First-principles data

Ir3Tm5 (P6_3/mcm) by r2SCAN meta-GGA -> absorption of a small sphere in water (400 to 700 nm) 14 μm²/μm³, absorption of a small sphere in water (700 to 1350 nm) 4.1 μm²/μm³
Ge5Mn12 (R32), Mn_Ge (q = 0) defect (10-fold site), 34-site supercell, μ_Mn at the Mn-rich limit by DFT (PBEsol) (remark: doubtful) -> defect formation energy 0.5 eV